When a neutral Hf vacancy in Hf2Sb (I4/mmm) (Hf-rich) is calculated with GGA-PBEsol, the defect formation energy is 1.2 eV.

We ran revTPSS on the point defect V_S^× in Hf2SSe3 (P3m1) (relative to the pure elements, supercell of 24 atoms) (remark: doubtful: it includes the strain energy of another functional's geometry) and found that its defect formation energy is 4.2 eV.

We ran r²SCAN on a neutral Ir vacancy (site 1 of 3) in Ta3Ir5 (Cmmm) (32-atom cell, Ir-rich) and found that its defect formation energy is 2.3 eV.

We ran r²SCAN on the point defect V_O^× (site 3 of 3) in magnesium sulphate (MgSO4) (Pmn21) (relative to the pure elements, supercell of 24 atoms) and found that its defect formation energy is 3.6 eV.